Rb2Pd3Te4 in Fddd by DFT (r2SCAN) -> cell volume 2311 Å³, number of atoms in the cell 72
Co4Ge5 in Pnma by DFT (r2SCAN) -> unit cell volume (Z = 4) 501.5 Å³, volume per atom 13.93 Å³